DFT results

CoNiSb4 (P2/m) by r2SCAN meta-GGA -> size of the Ni NMR quadrupolar coupling CQ 7.62 MHz, highest ν_NQR(Ni) 3.81 MHz
Sr₁₀Si₆F (I4̄2m) by r2SCAN meta-GGA -> net spin moment 0.04 Bohr magnetons per atom
C₆H₄N₂O (P2₁/c) by r2SCAN+rVV10 -> ΔE_hull 423 meV/atom, atomization energy per atom 5.16 eV atom⁻¹, crystallographic density Dx 1.53 g/cm3
Nb₂Al (I4/mmm), same cell size and shape as Nb₂In by PBEsol+SOC -> lowest zone-centre optic mode frequency (negative when imaginary) 159.4 1/cm
LuRhH₆ (R3̄m) by PET-OMat-S (machine-learned potential) -> lowest zone-centre optic mode frequency (negative when imaginary) -66.47 1/cm
black P, calculated at 600 K by r2SCAN+rVV10 -> median vg (heat carriers, lowest-κ direction) 2.2 km s⁻¹, median relaxation time of heat-carrying phonons along the lowest-κ direction 15 ps
CaAcAgTe3 (P21/m), Te vacancy, site 2e at 0.75 0.25 0.99 by HSE06 hybrid DFT (remark: further charges may be stable) -> (+2/+1) defect level above the top of the valence band 0.63 eV, (+2/+1) defect level below the bottom of the conduction band 0.85 eV, (+1/0) defect level above the top of the valence band 0.74 eV, (+1/0) defect level below the bottom of the conduction band 0.73 eV
La₂PtZn (Amm2) by r2SCAN meta-GGA -> ρλ along the worst axis 21.1 ×10⁻¹⁶ Ω m²
scheelite GdVO₄ (001), terminated by 2 O, with GdV beneath, from the bulk band edges by HSE06 hybrid DFT -> surface ionization potential 8.23 eV
V2TiReS8 (Pmm2) by DFT-LDA -> net spin moment 0.08 Bohr magnetons per atom
Sn₄Zn₂S₃Se₃ (P3m1) by r2SCAN meta-GGA -> electron effective mass 1.03 m_e
Ca₃P₆O₆N₈ (P3̄) by r2SCAN meta-GGA -> Pugh's ductility index (B/G) 2.33, longitudinal acoustic velocity 6.82 km s⁻¹, transverse sound velocity 3.56 km s⁻¹, Debye sound velocity vD 3.99 km s⁻¹, θ_Debye 526 K, minimum lattice thermal conductivity 1.5 W/(m K)